DFT results

| compound | space group | theory | result |
|---|---|---|---|
| orthorhombic Al5CdSr4 | Amm2 | HSE06 | cell volume (Z = 2) 597.8 Å³; volume per atom 29.89 Å³ |
| rhombohedral AsNaS2Sc2 | R-3m | r2SCAN+rVV10 | volume of the conventional unit cell (hexagonal axes, Z = 3) 366.1 Å³ |
| wurtzite-stannite silver zinc tin sulfide | - | r²SCAN | unit-cell volume 367.5 Å³; number of atoms in the cell 16; volume per atom 22.97 Å³ |
| cubic Ag4BiSb | F-43m | SevenNet-l3i5 (machine-learned potential) | volume of the unit cell 515.0 Å³; number of formula units Z 4; volume per atom 21.46 Å³ |
| L12 Ni3Pt | - | TM | cell volume V 46.86 Å³; number of atoms in the cell 4 |
| monoclinic InN2Sc | Pm | PET-MAD-S 1.6 (machine-learned potential) | volume of the unit cell 143.1 Å³; number of atoms in the cell 12 |
| rhombohedral MgN2Ti | R-3m | PBEsol | volume of the conventional unit cell (hexagonal axes) 116.0 Å³; number of formula units Z 3 |
| tetragonal NiTa5 | P4/mmm | EAM (force field) | volume of the conventional unit cell 100.2 Å³; number of formula units Z 1 |